## C$_{6}$Ge$_{3}$Ta$_{2}$Ti in P3m1
DFT-HSE06 results
unit cell volume: 154.4 Å³
number of atoms in the cell: 12

## cubic GaMo$_{4}$S$_{8}$
DFT-PBE results
unit cell volume: 946.4 Å³
number of formula units Z: 4